First-principles data

* F6KNaTi (space group P63/mmc, hexagonal): DFT-r2SCAN total magnetic moment 0.00 μB/formula unit
* LiBaNbTe4 (space group I-4): r2SCAN+rVV10 total magnetic moment 0.00 μB/formula unit